First-principles data

Task: estimate the HSE06 hybrid DFT result for the Zn_Mg defect (site 1 of 2) in Mg3Sc9O2 [P-3m1, no. 164] (1-in-6 replacement).
Answer: ΔE_sub -0.67 eV

Q: What does r2SCAN+rVV10 give for C11H20AuClN4O [P-1]?
A: The average atomic basin volume of nitrogen from Bader analysis is 10.7 Å^3, the average atomic basin volume of hydrogen from Bader analysis is 5.9 Å^3, the average atomic basin volume of gold from Bader analysis is 29.3 Å^3, the average atomic basin volume of carbon from Bader analysis is 9.5 Å^3, the average atomic basin volume of oxygen from Bader analysis is 16.8 Å^3 and the average atomic basin volume of chlorine from Bader analysis is 34.6 Å^3.

Q: What does PET-MAD-S 1.6 (machine-learned potential) give for Pb4Se2STe [Cm, no. 8]?
A: The volume per atom is 30.2 Å^3/atom.

Q: What does r2SCAN+rVV10 give for antimony selenide (100) [Pnma]/magnesium aluminate (110) [Fd-3m]?
A: The work of separation is 0.579 J/m^2, the minimum distance across the interface d_min is 2.20 Å and the dipole potential step across the interface is -0.275 eV.